With an independent-particle absorption spectrum (r2SCAN, shifted to HSE06's gap), we obtain for As1 Cl5 (Pmmn, no. 59) a Δn at 589 nm of 0.114, a refractive index at a wavelength of 589 nm of 1.83 and a computed blueshift of the optical absorption onset from the electronic band gap of 0.58 eV.
Calculations on Ca2Hg2Po (P-3m1) with r²SCAN yield a current spin polarisation (positive for majority spin) of 0.0 %, a lowest Drude plasma frequency in any crystal direction of 0.39 eV, a largest principal plasma frequency of 3.36 eV, a ρλ figure of merit of 42.2 10⁻¹⁶ Ω m², a ρλ along the best axis of 28.3 10⁻¹⁶ Ω m² and an rms Fermi velocity of 5.90 10⁵ m/s.
Calculations on tetragonal SiS₂ (I4̄2d, no. 122) with HSE06 yield a computed minimum direct band gap of 4.18 eV.
Calculations on Be1 Se1 Te1 Zn1 (R3m, no. 160) (uniaxial [0001] strain of +1%) with PBEsol yield a length of lattice vector a of 3.965 angstrom, a cell parameter along the c axis of 19.61 angstrom, a theoretical density of 5.241 g/cm^3, a mean nearest-neighbour distance of 2.330 angstrom, a shortest Zn–X distance (X in the first shell) of 2.445 angstrom and a distance from Zn to its farthest first-shell neighbor of 2.631 angstrom.
Calculations on H4 O7 P2 (P1, no. 1) with r2SCAN+rVV10 yield a magnetic moment of 0.00 μ_B/atom.
Calculations on A15 V₃Ir with PBEsol yield a length of lattice vector a of 4.729 angstrom, a theoretical density of 10.83 g/cm^3 and a mean nearest-neighbour distance of 2.434 angstrom. In experiments on it, a = 4.788 Å (A15).
Calculations on Rh1 Si1 V1 (Pnma, no. 62) (non-spin-polarized) with r²SCAN yield a ΔHf of -0.71 eV/atom.
Calculations on Al2 As1 P1 (R3m, no. 160) ((112̄0) in-plane biaxial strain of -1.2%) with PBEsol yield a static εr of 10.9.